Computed values

According to r2SCAN+rVV10, amorphous Ta82Al18 oxide (remark: a learned potential made the glass) has a harmonic heat capacity (100 K) of 0.132 J/(g K), a harmonic heat capacity (150 K) of 0.196 J/(g K), a harmonic heat capacity (200 K) of 0.246 J/(g K), a harmonic heat capacity (250 K) of 0.285 J/(g K), a harmonic heat capacity (300 K) of 0.314 J/(g K) and a harmonic heat capacity (400 K) of 0.354 J/(g K). At the r2SCAN+rVV10 level, SnGe₂Te₃ in Immm shows an electrons per atom (filled shells, Sn 5s) of 1.8, a band centre from the Fermi level (filled shells, Sn 5s) of -6.66 eV, an electrons per atom (filled shells, Sn 5p) of 2.0, an electrons per atom (filled shells, Ge 4s) of 1.9, a band centre from the Fermi level (filled shells, Ge 4s) of -7.89 eV and an electrons per atom (filled shells, Ge 4p) of 2.2. At the DFT-HSE06 level, Y at the Sr position in Gd₂SrO₄ in Fd-3m (substitution level 1/4) (remark: doubtful) shows a net spin moment of the cell of 56.5 μB and a largest spin moment on one atom of 6.870 μB. According to DFT-r2SCAN, CdBeS2 in Pna21 has a powder d of 5.68 pm/V, a largest d with pump and harmonic polarised alike of 11.7 pm/V and a Miller ratio of 0.071 pm/V. At the PET-MAD-S 1.6 (machine-learned potential) level, Zr3Nb2C4 in C2/m (remark: without LO-TO splitting) shows a highest zone-center phonon frequency of 637 cm⁻¹. According to DFT-r2SCAN, the interface between ScRe₂ and AlGaN₂ (000-1) has an interface energy of 0.73 J/m². According to DFT-PBEsol, ScYCs₂Se₄ in P-3m1 ((11-20) in-plane biaxial strain of +1.2%) has an energy relative to the unstrained cell of 2.049 meV/atom and a mean in-plane stress, positive in tension of 0.952 GPa. At the DFT-r2SCAN level, SnRuMnNb in F-43m shows a Curie Weiss temperature of -552 K.